DFT results

- copper nickel palladium selenide (CuNiPdSe4) [#74]: r²SCAN ΔEf -0.3 eV per atom
- chromium molybdenum niobium nitride (Cr2MoNb2N5) [#1]: PBEsol+DMFT max. long-lived d moment (PM state) 2.395 Bohr magnetons, maximum short-time (τ = 0) d-shell moment 2.735 Bohr magnetons
- intermetallic La6InSn2 [#189]: r²SCAN D(EF) with spin-orbit interaction 0.74 per eV per atom
- lanthanum rhenium oxide (La4Re6O19) [#197]: r²SCAN C*ab 19, color coordinate L* 43, a* (redness/greenness) 17, CIE 1976 colour parameter b* -9, flat-surface solar absorptance 77 %, light transmittance τv of a layer of thickness 10 nm under daylight illumination 81 %
- rubidium potassium beryllium chloride (RbKBe2Cl6) [#15]: r2SCAN+rVV10 ΔEf -1.9 eV per atom
- francium scandium indium fluoride (Fr2ScInF6) [#225]: HSE06 calculated band-gap energy 5.0 eV
- cesium mercury tin chloride (Cs2Hg2SnCl4) [#139]: HSE06 bandgap calculated with spin–orbit coupling (SOC) 0.00 eV
- intermetallic Mg2Ir2AgZn5 [#127]: r²SCAN ΔEf -0.2 eV per atom
- scandium tungsten carbide (Sc2WC3) [#55]: r²SCAN ρλ along the worst axis 46.9 ×10⁻¹⁶ Ω m²
- Ag2KPTe4 [#121]: HSEsol calculated band-gap energy 0.7 eV
- Ti3NbCN3 [R3m]: PBEsol C33 524.0 GPa, C44 221.9 GPa, νH 0.229, longitudinal sound velocity vl (polycrystalline) 9.552 km s⁻¹, shear sound speed (polycrystalline) 5.667 km s⁻¹, θD from elastic constants 874.4 K
- Li4Be3P3O12Br sodalite: r²SCAN (remark: signs depend on the cell's orientation) SHG tensor component d14 0.52 pm/V
- CaGeSe2 [Pmc21]: r²SCAN ΔEf -1.2 eV per atom
- Bi7HfSb24S48 [Cm]: r2SCAN+rVV10 volume per atom 25 Å³ per atom
- CaY2Rh9 [R-3m]: r²SCAN bandwidth of hyperbolic dispersion 0.00 eV, average interband contribution to Im(ε) in the 800–2500 nm range 59
- Si, Gd_Si center, growth conditions most conducive to defect formation: r2SCAN with HSE06 band edges formation energy in the 0 charge state with the Fermi level at the valence band maximum 4.02 eV, formation energy in the -1 charge state with the Fermi level at the valence band maximum 4.83 eV
- lutetium zirconium oxide (Lu2ZrO5) [#2], non-spin-polarized: r²SCAN ΔEf -3.8 eV per atom
- intermetallic CsTi4W6In4 [#123]: PBEsol modulus of rigidity (G) 25 GPa, modulus of elasticity in tension 65 GPa
- intermetallic BaZn [#166]: r2SCAN+rVV10 cohesive energy 2.14 eV per atom, ρ_calc 4.33 g/cm³
- Nb3Mn [Fm-3m]: r²SCAN Im ε_inter at ħω = 0.5 eV 86, Im ε_inter at ħω = 0.75 eV 76, Im ε_inter at ħω = 1 eV 68, Im ε_inter at ħω = 1.25 eV 53, Im ε_inter at ħω = 1.5 eV 42, Im ε_inter at ħω = 2 eV 35
- V2NaO6H [#15]: r2SCAN shifted to the HSE06 gap refractive index n (λ → ∞) 1.91, high-frequency dielectric constant ε∞ 3.64, real refractive index (589 nm) 1.97, birefringence in the long-wavelength limit 0.101, birefringence at 589 nm 0.101, constringence 20
- ZnNa2SiS4 [#82]: r²SCAN energy separation ΔE to the next valence band 0.16 eV
- sodium palladium oxide (Na2PdO2) [#71], v_Pd center: r2SCAN with HSE06 band edges (remark: further charges may be stable) number of unpaired electrons (q = 0) 0.00, number of unpaired electrons (q = -1) 1, number of unpaired electrons (q = -2) 0.00
- Cu3TaTeSe2S [Cm], holes: HSE06+SOC max. power factor/τ (Seebeck magnitude ≥ 100 μV/K, T = 300 K) 2.8 ×10¹⁰ W/(m K² s), max. power factor/τ (Seebeck magnitude ≥ 100 μV/K, T = 600 K) 17 ×10¹⁰ W/(m K² s)